Computed values

formula, space group, functional, result
Zr₂Rh₅Ge, No. 55, r2SCAN, elastic stiffness constant C11 338 GPa; elastic stiffness constant C12 133 GPa; elastic stiffness constant C13 166 GPa; elastic stiffness constant C22 340 GPa; elastic stiffness constant C23 177 GPa; elastic stiffness constant C33 319 GPa
Sr2Pt3Zn4Sn, P-4m2, r2SCAN, elastic stiffness constant C11 120 GPa; elastic stiffness constant C12 58.7 GPa; elastic stiffness constant C13 79.2 GPa; elastic stiffness constant C33 137 GPa; elastic stiffness constant C44 31.7 GPa; elastic stiffness constant C66 26.1 GPa
Ta₅NbRu₄, No. 12, r2SCAN, elastic stiffness constant C44 103 GPa; elastic stiffness constant C55 95.3 GPa; elastic stiffness constant C66 96.0 GPa; elastic stiffness constant C15 0.1 GPa; elastic stiffness constant C25 -1.1 GPa; elastic stiffness constant C35 -0.9 GPa
YCo₃Sn₂, No. 191, r2SCAN, elastic stiffness constant C11 185 GPa; elastic stiffness constant C12 64.1 GPa; elastic stiffness constant C13 69.4 GPa; elastic stiffness constant C33 257 GPa; elastic stiffness constant C44 75.0 GPa